DFT results

Crystal, Space group, Functional, Remark, Result
Ni3Fe2, "I4/mmm, no. 139", r²SCAN, -, M_tot per f.u. 7.69 Bohr magnetons
orthorhombic Sn3Ru2, -, r²SCAN, -, total magnetic moment per formula unit 0.00 μB
NbSeCl3, "P2/c, no. 13", PBE, -, total magnetic moment 0.00 μB/formula unit
Pt2CoFe3, "C2/m, no. 12", AM05+SOC, another spin order may be lower, total magnetic moment 10.24 μB/formula unit
C14 Laves phase NbFe2, P63/mmc, vdW-DF2, -, net magnetic moment 1.01 μB per formula unit
Fe3Tl2NaO6, "P1, no. 1", r²SCAN, -, total magnetic moment 0.00 μB per formula unit
Ga3Ni4Ge, "R3, no. 146", PBE, -, total spin moment 0.00 μB/formula unit
Zn3P4S, "Pna2_1, no. 33", r2SCANh, -, net moment 0.00 μB/formula unit
CuPbTe2O7, "Pbcm, no. 57", r2SCAN+U, -, net magnetic moment 0.00 μB/formula unit
Ti3BaO7, "P-1, no. 2", r²SCAN, -, total magnetic moment 0.00 μB per formula unit
Na2Y2Cu(BO3)3, Ima2, r²SCAN, -, magnetic moment 0.00 μB per formula unit
Cr3CsF9, "P6/mmm, no. 191", r2SCAN+U, -, total magnetic moment 10.00 μB per formula unit
In2GaAl2O6N, P63mc, r²SCAN, -, net magnetic moment 0.00 μB/formula unit
MgCaCs2F6, "Fm-3m, no. 225", r2SCAN0, -, net moment 0.00 μB/formula unit
VZrAs, "I4/mmm, no. 139", r²SCAN, -, net moment per formula unit 0.00 μB
Al2RuTc, "P4/nmm, no. 129", PBEsol, -, net magnetic moment 0.00 μB per formula unit
SnTi3O8, "P2/m, no. 10", HSE06, -, magnetic moment 0.00 μB/formula unit
WMgTeO6, "P2_12_12, no. 18", PBE, -, magnetic moment per formula unit 0.00 μB
HgCaBa2O4, "P4/mmm, no. 123", r²SCAN, -, total magnetic moment 0.00 μB/formula unit
InAs, P42/mnm, r2SCAN+rVV10, -, net moment 0.00 μB/formula unit
MoZnF6, "R-3, no. 148", AM05+U, -, net magnetic moment 2.0 μB per formula unit
CaSiBr, "P6_3/mmc, no. 194", r2SCAN+rVV10, -, total magnetic moment 0.00 μB per formula unit
Mn2FeSn, P4/mmm, LDA, other calculations of this phase find no net moment, net moment 5.93 μB/formula unit
Cd3HgTe8, "R-3, no. 148", r2SCAN+rVV10, -, total spin moment 0.00 μB/formula unit
PuRb2Cl6, "P-3m1, no. 164", HLE16, another spin order may be lower, magnetic moment 4.00 μB/formula unit
BeZnMgTe3, "Cc, no. 9", HSEsol, -, total spin moment 0.00 μB per formula unit
Bi2Sb2Te2S, "R-3m, no. 166", r2SCAN+D4, -, total magnetic moment 0.00 μB per formula unit
Sn3Mn2O8, "C2/m, no. 12", r2SCAN+U, -, net moment per formula unit 0.00 μB
RuAg3Co2, "P2/m, no. 10", LDA, another spin order may be lower, magnetic moment per formula unit 3.61 μB
AuCuEuGe2, "F222, no. 22", PBEsol, another spin order may be lower, total spin moment 6.77 μB per formula unit
Sn2Au2K, "I4/mmm, no. 139", r2SCAN+rVV10, -, magnetic moment 0.00 μB/formula unit
NaTaB2O6, "R-3, no. 148", r²SCAN, -, total magnetic moment 0.00 μB per formula unit